Within r²SCAN+U, CaNi3P4O14 (#14) (at 600 K) is found to have a cubic force at classical thermal amplitudes (% of harmonic) of 18, a 100 × τ_4ph⁻¹/τ_total⁻¹ for heat-carrying modes of 14 and an off-diagonal contribution to lattice thermal conductivity in percent of 36. Ti7ZrN8 (#225) (at 300 K) was studied in r2SCAN, where its cubic force at classical thermal amplitudes (% of harmonic) equals 14 and its 100 × τ_4ph⁻¹/τ_total⁻¹ for heat-carrying modes equals 14. Within r²SCAN+rVV10, YPSe3S (#2) (at 300 K) is found to have a cubic force at classical thermal amplitudes (% of harmonic) of 18, a 100 × τ_4ph⁻¹/τ_total⁻¹ for heat-carrying modes of 10 and an off-diagonal contribution to lattice thermal conductivity in percent of 13. Within r²SCAN+rVV10, Sr4Te3Se (#13) (at 600 K) is found to have a cubic force at classical thermal amplitudes (% of harmonic) of 27 and a 100 × τ_4ph⁻¹/τ_total⁻¹ for heat-carrying modes of 17. SnTiO4 (#8) (at 600 K) was studied in r2SCAN, where its cubic force at classical thermal amplitudes (% of harmonic) equals 20, its 100 × τ_4ph⁻¹/τ_total⁻¹ for heat-carrying modes equals 12 and its off-diagonal contribution to lattice thermal conductivity in percent equals 22. SnHgCuAgTe4 (#82) (at 300 K) was studied in r²SCAN+rVV10, where its cubic force at classical thermal amplitudes (% of harmonic) equals 25, its 100 × τ_4ph⁻¹/τ_total⁻¹ for heat-carrying modes equals 26 and its off-diagonal contribution to lattice thermal conductivity in percent equals 5. Within r2SCAN, MgCuO2 (#141) (at 300 K) is found to have a cubic force at classical thermal amplitudes (% of harmonic) of 17, a 100 × τ_4ph⁻¹/τ_total⁻¹ for heat-carrying modes of 12 and an off-diagonal contribution to lattice thermal conductivity in percent of 3. zircon-type scandium arsenate (at 300 K) was studied in r2SCAN, where its cubic force at classical thermal amplitudes (% of harmonic) equals 14, its 100 × τ_4ph⁻¹/τ_total⁻¹ for heat-carrying modes equals 7 and its off-diagonal contribution to lattice thermal conductivity in percent equals 5.